{"formula": "NaSrP", "sg": "P-62m", "case": "temperature: 300, carriers: electrons, doping: 19", "xc": "r2SCAN", "ratio of the maximum n-type power factor along the best axis to the worst-axis power factor at the same carrier concentration (AMSET, 300 K)": 4.8, "maximum figure of merit zT under electron doping at 300 K using an assumed lattice thermal conductivity": 0.15, "CBM deformation potential E_def [eV]": 2.6, "ε∞ (AMSET input)": 6.7, "static permittivity entered in the AMSET transport calculation": 15.7}